[r²SCAN] Pd: unit cell volume (4 atoms) = 60.21 Å³
[r²SCAN] Mo2Rh2Pt5 (space group C2/m): cell volume (18 atoms) = 267.3 Å³, volume per atom = 14.85 Å³
[LDA] MnZnSe2 (space group P-4m2): volume of the conventional unit cell (4 atoms) = 82.07 Å³, volume per atom = 20.52 Å³
[PBE] SnSi3C2Ge2 (space group Pm): volume of the conventional unit cell = 130.0 Å³, number of formula units Z = 1
[r²SCAN0] half-Heusler LiZnN: volume of the conventional unit cell (12 atoms) = 113.3 Å³
[rVV10] ZnSiSe3 (space group Cm): cell volume V = 492.7 Å³, number of atoms in the cell = 20
[PET-MAD-S 1.6 (machine-learned potential)] ScInN2 (space group Pm): unit cell volume = 143.1 Å³, number of atoms in the cell = 12
[r²SCAN] Mn16Ge3SbTe8 (space group C2/m): cell volume V (56 atoms) = 1416 Å³
[r²SCAN] TiAl5 (space group P2/m): cell volume V = 95.58 Å³, number of atoms in the cell = 6
[r²SCAN] LiCu2Al (space group Fm-3m): unit cell volume (Z = 4) = 199.0 Å³
[r²SCAN+rVV10] Ge2SbO6 (space group P4_2/mnm): volume of the unit cell (Z = 2) = 191.0 Å³, volume per atom = 10.61 Å³
[SevenNet-0 (machine-learned potential)] Ta2O5 (space group Cmmm): unit cell volume (Z = 2) = 198.0 Å³, volume per atom = 14.15 Å³
[PBEsol] Mg2NiS4 (space group Cmmm): cell volume (14 atoms) = 256.2 Å³
[r²SCAN+rVV10] Cu2CrSnS4 (space group I-42m): cell volume (Z = 2) = 318.4 Å³
[PBEsol] In2AsBi (space group I-42d): volume of the conventional unit cell (Z = 4) = 522.6 Å³
[r²SCAN] BaCoO2 (space group P4/nmm) (remark: not the ground state): conventional cell volume = 118.9 Å³, number of formula units Z = 2
[r²SCAN] Ta6Ru6AsTe23 (space group Cm): volume of the conventional unit cell = 2003 Å³, number of atoms in the cell = 72
[PET-OMAD-S (machine-learned potential)] cubic perovskite BaMoO3 (space group Pm-3m): unit cell volume = 64.80 Å³, number of formula units Z = 1
[vdW-DF] CsKGeCl6 (space group F-43m): conventional cell volume (Z = 4) = 1055 Å³
[MS-B86bl] CdCN2 (space group R-3m): cell volume V (hexagonal axes, 12 atoms) = 165.5 Å³, volume per atom = 13.80 Å³
[MACE-MPA-0 (machine-learned potential)] ScZn3 (space group P6_3/mmc): volume of the unit cell (Z = 2) = 132.0 Å³, volume per atom = 16.50 Å³
[rMS-RPBEl] Hf4C3S (space group Cmmm): unit-cell volume = 217.7 Å³, number of formula units Z = 2
[LDA] Ti2NbVSe8 (space group Pmmm): volume of the unit cell (Z = 1) = 259.1 Å³, volume per atom = 21.59 Å³
[r²SCAN] SrMnCdP (space group P4/nmm): unit-cell volume (8 atoms) = 194.8 Å³, volume per atom = 24.36 Å³